Simulation summary

DFT-r2SCAN gives Sc₂TiN₃ (P-3m1, no. 164) a mean atomic volume of 11 Å³ per atom.

DFT-PBEsol predicts that ordered scheelite-type bismuth iron molybdate has a mean atomic volume of 14 Å³ per atom.

DFT-r2SCAN predicts that Sc₂Zn₁₆Al (R3m, no. 160) has a mean atomic volume of 15 Å³ per atom.

DFT-r2SCAN gives Hf₄AuAl₃ (Pmm2, no. 25) a mean atomic volume of 19 Å³ per atom.